r2SCAN with HSE06 band edges predicts that a Mg_i center in MgZnO2 [Pmc2_1, No. 26] (in the growth that favours it most) (remark: further charges may be stable) has a ΔH_f (E_F = E_VBM + E_g/2) of 1.43 eV.
r2SCAN+rVV10 with HSE06 band edges predicts that a Te_i center in Cd4Te3Se [P-43m, No. 215] (in the growth that favours it most) has a ΔH_f (E_F = E_VBM + E_g/2) of 1.64 eV.
r2SCAN with HSE06 band edges predicts that a F_O center in La2Ti2SiO9 [C2/m, No. 12] (site 8j at 0.16 0.26 0.48, in the growth that favours it most) (remark: further charges may be stable) has a ΔH_f (E_F = E_VBM + E_g/2) of -1.74 eV.
r2SCAN with HSE06 band edges gives N on S's site in Ag2BeSiS4 [I-4] (in the growth that favours it most) (remark: further charges may be stable) a ΔH_f (E_F = E_VBM + E_g/2) of 1.67 eV.
r2SCAN+rVV10 with HSE06 band edges gives a Br_Se center in 1T-SnSe2 (in the growth that favours it most) (remark: further charges may be stable) a ΔH_f (E_F = E_VBM + E_g/2) of 0.06 eV.
r2SCAN with HSE06 band edges predicts that Ca on Ga's site in CaGa2S4 [Fddd] (site 32h at 0.09 0.3 0.25, in the growth that favours it most) (remark: further charges may be stable) has a ΔH_f (E_F = E_VBM + E_g/2) of 1.33 eV.
r2SCAN+rVV10 with HSE06 band edges gives a Li_Mg center in La2MgZnTe5 [Cmc2_1, No. 36] (in the growth that favours it most) a ΔH_f (E_F = E_VBM + E_g/2) of 0.08 eV.
r2SCAN with HSE06 band edges predicts that a Mg_Lu center in LuNbO4 [P2/c, No. 13] (in the growth that favours it most) (remark: further charges may be stable) has a ΔH_f (E_F = E_VBM + E_g/2) of 0.68 eV.
r2SCAN with HSE06 band edges gives a Mg_Al center in Ba8Al10O5(BO3)12 [P-1, No. 2] (site 2i at 0.4 0.37 0.19, in the growth that favours it most) (remark: further charges may be stable) a ΔH_f (E_F = E_VBM + E_g/2) of -0.04 eV.
r2SCAN with HSE06 band edges predicts that a F_O center in BiScO4 [Cmmm, No. 65] (site 4g at 0.31 0 0, in equilibrium with the phases into which the crystal would decompose) has a ΔH_f (E_F = E_VBM + E_g/2) of -0.23 eV.
r2SCAN+rVV10 with HSE06 band edges predicts that a Si_Al center in defect chalcopyrite CdAl2Te4 (site 2b at 0 0 0.5, in the growth that favours it most) has a ΔH_f (E_F = E_VBM + E_g/2) of 0.70 eV.
r2SCAN with HSE06 band edges gives a Ge_Ti center in TiGeO4 [P2_1/c, No. 14] (in the growth that favours it most) (remark: Its formation energy is below zero at every Fermi level, so either the crystal takes up this defect in bulk, or a competing phase that would limit it isn't listed) a ΔH_f (E_F = E_VBM + E_g/2) of -0.30 eV.
r2SCAN with HSE06 band edges gives a N_O center in KBePO4 [Pna2_1, No. 33] (site 4a at 0.25 0.04 0.23, in the growth that favours it most) a ΔH_f (E_F = E_VBM + E_g/2) of 1.92 eV.
r2SCAN with HSE06 band edges predicts that a La_Ta center in B-Ta2O5 [C2/c, No. 15] (in the growth that favours it most) has a ΔH_f (E_F = E_VBM + E_g/2) of 3.54 eV.
r2SCAN with HSE06 band edges gives a H_i center in pirquitasite (Ag2ZnSnS4) [I-4, No. 82] (in the growth that favours it most) a ΔH_f (E_F = E_VBM + E_g/2) of 1.20 eV.
r2SCAN with HSE06 band edges predicts that a Zr_Ho center in TbHo3S6 [P2_1/m, No. 11] (site 2e at 0.16 0.25 0.58, in the growth that favours it most) has a ΔH_f (E_F = E_VBM + E_g/2) of -0.57 eV.
r2SCAN with HSE06 band edges predicts that a Si_Ga center in In3GaO6 [Ia-3, No. 206] (in the growth that favours it most) (remark: further charges may be stable) has a ΔH_f (E_F = E_VBM + E_g/2) of -0.26 eV.
r2SCAN with HSE06 band edges gives a Vac_O center in sinoite (Si2ON2) (in the growth that favours it most) (remark: further charges may be stable) a ΔH_f (E_F = E_VBM + E_g/2) of 1.29 eV.
r2SCAN+rVV10 with HSE06 band edges predicts that a F_Se center in Cd4SeS3 [Pmn2_1, No. 31] (in the growth that favours it most) has a ΔH_f (E_F = E_VBM + E_g/2) of 0.57 eV.
r2SCAN with HSE06 band edges predicts that a C_As center in BeZnSn2As4 [I-4, No. 82] (in the growth that favours it most) has a ΔH_f (E_F = E_VBM + E_g/2) of 2.38 eV.
r2SCAN with HSE06 band edges predicts that a La_Sr center in SrCuScSe3 [P2_1/m, No. 11] (in the growth that favours it most) has a ΔH_f (E_F = E_VBM + E_g/2) of 0.33 eV.
r2SCAN+rVV10 with HSE06 band edges gives a Sb_Te center in α-Sb2Te3 (site 6c at 0 0 0.21, in the growth that favours it most) a ΔH_f (E_F = E_VBM + E_g/2) of 0.01 eV.
r2SCAN with HSE06 band edges gives a Ca_Cs center in CsOH [Pnma, No. 62] (in the growth that favours it most) a ΔH_f (E_F = E_VBM + E_g/2) of 0.80 eV.
r2SCAN with HSE06 band edges predicts that an O_i center in Li2Ti6O13 [C2/m, No. 12] (in the growth that favours it most) has a ΔH_f (E_F = E_VBM + E_g/2) of 1.93 eV.